Computed values

Task: estimate the DFT-r2SCAN result for Cu6O8Zn [Fm-3m, #225].
Answer: copper 3d occupation number per atom 9.2, mean energy of the filled copper 3d states measured from the Fermi level -3.37 eV, zinc 3d occupation number per atom 9.9, mean energy of the filled zinc 3d states measured from the Fermi level -5.04 eV, oxygen 2p occupation number per atom 5.1 and mean energy of the filled oxygen 2p states measured from the Fermi level -4.39 eV

Task: estimate the r2SCAN+rVV10 result for AgBr6Fr2La [Fm-3m, #225].
Answer: silver 4d occupation number per atom 9.9, centre of gravity of the occupied Ag 4d states with respect to the top of the valence band -1.93 eV, lanthanum 5d occupation number per atom 1.7, lanthanum 4f occupation number per atom 0.2, centre of gravity of the occupied La 4f states with respect to the top of the valence band -1.33 eV and bromine 4p occupation number per atom 5.5

Task: estimate the DFT-r2SCAN result for LaCeGeSi [Amm2].
Answer: silicon 3p occupation number per atom 2.8 and mean energy of the filled silicon 3p states measured from the Fermi level -2.43 eV

Q: What does DFT-r2SCAN give for Ca2NpO8Pa [P2/m, #10]?
A: The neptunium 5f occupation number per atom is 3.6, the centre of gravity of the occupied Np 5f states with respect to the top of the valence band is -2.15 eV, the oxygen 2p occupation number per atom is 4.7 and the centre of gravity of the occupied O 2p states with respect to the top of the valence band is -2.22 eV.

Task: estimate the DFT-r2SCAN result for In2LaMg [P4/mmm, #123].
Answer: lanthanum 5d occupation number per atom 2.7, mean energy of the filled lanthanum 5d states measured from the Fermi level -1.64 eV, lanthanum 4f occupation number per atom 0.1, mean energy of the filled lanthanum 4f states measured from the Fermi level -1.16 eV, indium 5s occupation number per atom 1.2 and mean energy of the filled indium 5s states measured from the Fermi level -5.15 eV

Task: estimate the DFT-r2SCAN result for AsMo2P [Imm2, #44].
Answer: phosphorus 3p occupation number per atom 3.4 and mean energy of the filled phosphorus 3p states measured from the Fermi level -4.92 eV

Q: What does DFT-r2SCAN give for K2Mg(H2P2O7)2·2H2O [P-1]?
A: The oxygen 2p occupation number per atom is 5.1 and the centre of gravity of the occupied O 2p states with respect to the top of the valence band is -2.71 eV.

Task: estimate the DFT-r2SCAN result for GaMo3NPt [P2_13, #198].
Answer: gallium 4p occupation number per atom 2.4, mean energy of the filled gallium 4p states measured from the Fermi level -4.14 eV, nitrogen 2p occupation number per atom 4.0 and mean energy of the filled nitrogen 2p states measured from the Fermi level -6.40 eV